Compound & Space group & Theory & Result \\
\hline
Al₂ZnZr₃ & P4/mmm, no. 123 & r2SCAN meta-GGA & modulus of rigidity 42.4 GPa; Young's modulus 112 GPa; Poisson ratio 0.33; theoretical density 5.75 g/cc; incompressibility K 108 GPa; AU 3.0 \\
CF₂Sc₂ & P-3m1, no. 164 & r²SCAN+rVV10 shifted to the HSE06 gap & computed absorption threshold measured from the band-gap energy 0.53 eV; direct absorption edge (α = 10 μm⁻¹) 2.44 eV; coefficient of direct absorption for 589 nm light 0.00 per μm; theoretical maximum power conversion efficiency of a 0.5 μm thick solar cell from direct absorption 10.9 % \\